Simulation summary

crystal  space group  method  result
GaInO₃  I4/mcm, tetragonal  PBE  unit cell volume (Z = 4) 226.5 Å³
AgGeBr₃·H₂O  Cc, monoclinic  HSE06  conventional cell volume 980.2 Å³; number of atoms in the cell 32
LaRh2Ga2  P4/nmm  PBEsol  volume of the unit cell (10 atoms) 184.0 Å³
AlIn₄Sb₄As  I4̄m2, tetragonal  PBEsol  volume of the conventional unit cell 644.0 Å³; number of atoms in the cell 20
MgCa₂BaSi₂O₈  P3̄, trigonal  r²SCAN  unit-cell volume (14 atoms) 173.0 Å³; volume per atom 12.36 Å³
HfCu₂S₃  C2/m, monoclinic  PET-OMAD-S (machine-learned potential)  cell volume V (24 atoms) 428.8 Å³
Ag₅Si  P6̄2m, hexagonal  SOGGA11  unit-cell volume (Z = 1) 108.6 Å³
AgYCaS₃  R3m, rhombohedral  r²SCAN  conventional cell volume (hexagonal axes) 841.0 Å³; number of formula units Z 6; volume per atom 23.36 Å³
Bi₂Ba₂OSe₄  Pnma, orthorhombic  r²SCAN  conventional cell volume (Z = 4) 1099 Å³; volume per atom 30.54 Å³
ZrNi5As  P4/mmm  PBEsol  unit cell volume 90.24 Å³; number of atoms in the cell 7
AlIn₂Sb₂As  P3m1, trigonal  PBEsol  unit cell volume 182.1 Å³; number of atoms in the cell 6
Ga₆AlAs₇  R3m, rhombohedral  PET-OMat-S+D3(BJ) (machine-learned potential)  unit cell volume (hexagonal axes, 42 atoms) 963.0 Å³
Ba2SI2  Ibam  PET-MAD-S 1.6 (machine-learned potential)  unit-cell volume 888.3 Å³; number of atoms in the cell 20
Sc₄PbBaO₈  Pm, monoclinic  r²SCAN  volume of the conventional unit cell (Z = 1) 256.6 Å³
Ta₂ZrHfSi₂  I4mm, tetragonal  r²SCAN  volume of the conventional unit cell 215.2 Å³; number of formula units Z 2
Ag3BrI2  Imm2  r²SCAN  volume of the conventional unit cell 404.3 Å³; number of formula units Z 2; volume per atom 33.69 Å³